First-principles data

Q: What does DD-RSH-CAM give for the S vacancy (V(S)) in ordered SrSe0.75S0.25 in P4/mmm (remark: further charges may be stable)?
A: The (+1/+2) thermodynamic transition level above the valence band edge is 1.98 eV, the (+1/+2) thermodynamic transition level below the conduction band edge is 1.81 eV, the (0/+1) thermodynamic transition level above the valence band edge is 3.11 eV and the (0/+1) thermodynamic transition level below the conduction band edge is 0.68 eV.

Task: estimate the r2SCAN with HSE06 band edges result for interstitial Zr in c-Zr3N4 in I-43d (remark: further charges may be stable).
Answer: (+2/+4) thermodynamic transition level above the valence band edge 0.97 eV, (+2/+4) thermodynamic transition level below the conduction band edge 0.59 eV, (+1/+2) thermodynamic transition level above the valence band edge 1.55 eV and (+1/+2) thermodynamic transition level below the conduction band edge 0.01 eV

Task: estimate the r2SCAN with HSE06 band edges result for a Sm substitutional on Sr (Sm(Sr)) in AlF5Sr in P2_1/c (4e (0.18, 0.22, 0.36)) (remark: 4f levels left out).
Answer: (0/+1) thermodynamic transition level above the valence band edge 8.63 eV and (0/+1) thermodynamic transition level below the conduction band edge 1.19 eV

Task: estimate the r2SCAN with HSE06 band edges result for Mg on Er's site in TbErAg2Se4 in Cmm2 (remark: 4f levels left out).
Answer: (-1/0) thermodynamic transition level above the valence band edge 0.02 eV and (-1/0) thermodynamic transition level below the conduction band edge 1.80 eV